Calculated properties

Compound  Space group  Method  Current spin polarization P (majority minus minority) [%]  Lowest plasma frequency ω$_p$ along any direction [eV]  ω$_p$ (maximum over directions) [eV]  Bulk resistivity times mean free path, ρ$_{0λ}$ [10⁻¹⁶ Ω m²]  Resistivity times electron mean free path along the axis where the product is smallest [10⁻¹⁶ Ω m²]  Product of bulk resistivity and mean free path along the least favourable axis [10⁻¹⁶ Ω m²]
KSr$_3$Ti$_2$Ta$_2$O$_{12}$  P4/mmm  r2SCAN meta-GGA  0.00  1.98  2.72  31.8  28.0  43.7
SrCu$_4$As$_3$  P4/mmm  r2SCAN meta-GGA  0.00  3.86  3.88  19.6  18.8  20.1